Calculated properties

With DD-r²SCANH with spin-orbit coupling, we obtain for monoclinic fergusonite lutetium niobate a calculated band-gap energy of 6.01 eV.
Calculations on Ca3Mg4In4 (Immm) with r2SCAN yield an electric field gradient (EFG) V_zz at magnesium nuclei of -0.62 ×10²¹ V/m², an EFG asymmetry parameter η at the Mg site of 0.32, a magnitude of the Mg quadrupole coupling constant of 2.97 MHz and a highest-frequency Mg NQR line of 0.874 MHz.
With r²SCAN+rVV10, we obtain for RbPd2Se3 (P-3m1) a minimum Pd–Se interatomic distance of 2.46 Å and a minimum Rb–Pd interatomic distance of 3.41 Å.
Calculations on Al5As4Sb (I-4m2) with PBEsol+D3(BJ) (remark: doubtful) yield an average electron effective mass of 0.34 m_0.
With r2SCAN, we obtain for SrAuSn3 (Cmmm) a strontium 4d density of states at the Fermi energy per eV per strontium atom of 0.32, a gold 5d density of states at the Fermi energy per eV per gold atom of 0.074, a tin 5s density of states at the Fermi energy per eV per tin atom of 0.062 and a tin 5p density of states at the Fermi energy per eV per tin atom of 0.28.
With r2SCAN, we obtain for Y2MgAu3Zn4 (P-4m2) a real relative permittivity (n² − k²) at 633 nm of -11 and an imaginary part of the dielectric constant at a wavelength of 633 nm of 9.7.
With r2SCAN, we obtain for Ba2VN3 (Cmce) an ε_inf of 6.43, an ionic permittivity of 14.9, a refractive index of 2.54, a Δn of 0.134, a sub-gap reflectivity R of 0.189 and an electronic contribution to the polarizability of 17.0 Å³ per formula unit.
Calculations on magnesium selenide (P42/mnm) (+1.6% isotropic strain within the (100) plane) with PBEsol+D4 yield a lowest q = 0 optical phonon frequency ν_opt (minus sign if imaginary) of 34.56 cm⁻¹, a mean electronic dielectric constant ε_∞ of 4.745 and a direction-averaged n(0) of 2.178. In experiments on unstrained MgSe (rock salt, Fm-3m), the electronic permittivity is 5.9 and the refractive index is 2.44 (at 589 nm).